First-principles data

C7H6N4O2 in P21/c by r2SCAN+rVV10 => electron occupation of the 2p subshell per carbon atom 2.4, occupied C 2p band centre relative to the VBM -5.66 eV, electron occupation of the 1s subshell per hydrogen atom 0.6, occupied H 1s band centre relative to the VBM -5.62 eV, electron occupation of the 2p subshell per oxygen atom 4.6, occupied O 2p band centre relative to the VBM -3.22 eV
AlCu2Ca2 in Immm by r²SCAN => electron occupation of the 3d subshell per copper atom 9.8, mean energy of the filled copper 3d states measured from the Fermi level -3.11 eV, electron occupation of the 3p subshell per aluminum atom 3.3, mean energy of the filled aluminum 3p states measured from the Fermi level -1.94 eV